DFT results

r²SCAN predicts that Ga2Pd4Y3 (C2/m, no. 12) has a distance to the convex hull of 43 meV/atom, an atomization energy per atom of 4.72 eV per atom, a D(EF) of 0.65 per eV per atom, a band-structure Sommerfeld coefficient γ_band of 13.86 mJ/(mol K²) and a mass density of 7.70 g/cc.
PBEsol+DMFT predicts that Cr3Ir2PdZr6 (Cmmm, no. 65) has a Sommerfeld parameter γ of 47.04 mJ/(mol K²).
r²SCAN predicts that CrNb2Ru (P4/mmm, no. 123) has a distance to the convex hull of 49 meV/atom, an atomization energy per atom of 5.82 eV per atom, a D(EF) of 0.34 per eV per atom, a band-structure Sommerfeld coefficient γ_band of 3.24 mJ/(mol K²) and a mass density of 9.26 g/cc.
PBEsol+DMFT predicts that AlCr (Cmcm, no. 63) has a Sommerfeld parameter γ of 12.124 mJ/(mol K²).